cubic lead metastannate [#227]
functional: r2SCAN
unit cell volume: 1198 Å³
number of formula units Z: 16

orthorhombic rubidium gadolinium bis(molybdate) [#60]
functional: r2SCAN
unit cell volume: 795.8 Å³
number of atoms in the cell: 48

trigonal Ba3SrP2N6 [#164]
functional: r2SCAN
unit cell volume: 232.6 Å³
number of formula units Z: 1

orthorhombic Ge3HfO8 [#65]
functional: PBEsol
unit cell volume (Z = 2): 245.1 Å³

orthorhombic K2NaGaAs2 [#72]
functional: r2SCAN
unit cell volume: 656.2 Å³
number of formula units Z: 4

monoclinic Hf8Te7Se32S [#12]
functional: vdW-DF-cx
unit cell volume: 2468 Å³
number of formula units Z: 2
volume per atom: 25.71 Å³

La4Sc4AsSe10Br [P1]
functional: r2SCAN
unit cell volume (Z = 2): 1046 Å³

rhombohedral LaYAl2O6 [#155]
functional: PBEsol
unit cell volume (hexagonal axes, 30 atoms): 313.8 Å³